DFT results

tetragonal NbFe4Al7 (space group P4/mmm, No. 123) / r2SCAN / density: 5.12 g/cm3 / formation energy ΔEcp relative to the most competing phases: 46 meV/atom / crystal binding energy relative to isolated atoms: 4.46 eV per atom / density of states at the Fermi level: 0.24 per eV per atom
trigonal samarium oxysulfide (Sm2O2S) (space group P-3m1, No. 164) / LDA / electronic density of states near the Fermi level (within about 0.2 eV): 3.235 states/eV per atom / spin polarization ratio near the Fermi energy: 100 % / largest single-site spin moment (m_max): 5.109 Bohr magnetons
NbSn2 (space group Fddd) / r2SCAN / net magnetic moment μ: 0.0 μB per atom
orthorhombic Y3Sc4 (space group Immm, No. 71) / r2SCAN / E_form: 0.1 eV per atom
BaAg2TiF8 (space group P2/m), +1.5% biaxial strain in the (100) plane, other dimensions held / r2SCAN+rVV10 / calculated direct band gap: 2.329 eV
Mo2SnSe6 (space group Cm) / HSE06 / electronic density of states near the Fermi level (within about 0.4 eV): 0.182 states/eV per atom
tetragonal Sm2Pd2In (space group P4/mbm, No. 127) / r2SCAN / superconducting Tc at mu* = 0.10 in the absence of 4f moments: 1.0 K / superconducting Tc at mu* = 0.16 in the absence of 4f moments: 0.28 K
TlI(010) with a BAs(110) overlayer / r2SCAN+rVV10 / work per unit area to separate the interface into two free surfaces: 0.32 J m-2 / minimum distance across the interface d_min: 2.40 Å / interfacial dipole energy: 1.41 eV